Computed values

| formula | symmetry | system | theory | remark | result |
|---|---|---|---|---|---|
| CsTbCdSe₃ | Cmcm, orthorhombic | - | AM05 | - | E_f -1.4 eV atom⁻¹ |
| zinc-blende GaAs | F-43m | As on Ga's site next to As on Ga's site | r2SCAN meta-GGA | the host may rearrange around As_Ga–As_Ga(0); at or just beyond a band edge in HSE06 | transition level ε(−2/0) measured from the VBM 1.19 eV |
| RbMgRhCl₆ | P312, trigonal | - | PBEsol+DMFT | - | max. long-lived d moment (PM state) 0.012 Bohr magnetons; highest instantaneous on-site magnetic moment of the d electrons 1.083 Bohr magnetons |
| H₄NI | P4/nmm, tetragonal | - | DFT-LDA | - | CBM effective mass 0.28 m_0 |
| C6H8O2N3Cl | P21/c | - | G0W0@r2SCAN | - | calculated smallest direct gap from G0W0 with spin-orbit coupling 5.01 eV; calculated direct QP gap minus fundamental QP gap (G_0W_0, SOC included) 0.01 eV |
| CuCdAlS₃ | Cm, monoclinic | under biaxial strain of -1% in the (001) plane | HSE06 hybrid DFT | without LO-TO splitting | top zone-centre optical mode 476 1/cm |
| NaYCoCl₆ | P3̄1c, trigonal | - | r2SCAN+U+rVV10 | - | E_f -2.0 eV atom⁻¹ |
| K2NaMnO4 | Fddd | - | r2SCAN+U | - | main component Vzz of the EFG tensor at Na 0.82 ×10²¹ V/m²; EFG asymmetry (Na) 0.57; absolute value of the nuclear quadrupole coupling constant of sodium 2.06 MHz; maximum sodium nuclear quadrupole resonance (NQR) frequency 1.09 MHz; main component Vzz of the EFG tensor at Mn 0.80 ×10²¹ V/m²; EFG asymmetry (Mn) 0.67 |
| CsRbZnI₄ | P2₁/m, monoclinic | - | r2SCAN+rVV10 | - | n(I 5p) per atom summed over filled states 5.6; iodine 5p band centre (filled states only, valence band top at zero) -1.19 eV |
| Cu₂MgSiSe₂S₂ | Fmm2, orthorhombic | vanadium atom occupying a Mg lattice site | r2SCAN with HSE06 band edges | further charges may be stable | unpaired electron number in the q = +1 state 2; unpaired electron number in the q = 0 state 3; unpaired electron number in the q = -1 state 4 |
| m-zirconium dioxide | - | Ca–Sr complex (Ca_Zr–Sr_Zr) | HSE06 hybrid DFT | the host may rearrange around Ca_Zr–Sr_Zr(-2) | spin magnetic moment in the -2 charge state 0 Bohr magnetons |
| cubic CaSe(100) with a rock-salt ErAs(100) overlayer, fit 2 | - | - | r2SCAN+rVV10 | this method failed a lab check: work of separation | ideal work of separation (W_sep) 0.462 J/m² |